Computed values

r2SCAN meta-GGA run on Pd6CuIn (P4/mmm) finished: CIELAB lightness L* = 84, CIE a* = -1, b* (CIELAB color) = 5, CIE 1976 a,b chroma = 5
r2SCAN meta-GGA run on ScFeNiP2 (I-4m2) finished: CIELAB lightness L* = 73, CIE a* = 1, b* (CIELAB color) = 0.00, CIE 1976 a,b chroma = 1
r2SCAN meta-GGA run on Mg4Pd2Cu (R-3m) finished: CIELAB lightness L* = 90, CIE a* = 0.00, b* (CIELAB color) = 14, CIE 1976 a,b chroma = 14
r2SCAN+rVV10 run on Bi2SbSe3 (P-3m1) finished: CIELAB lightness L* = 78, CIE a* = -2, b* (CIELAB color) = -7, CIE 1976 a,b chroma = 8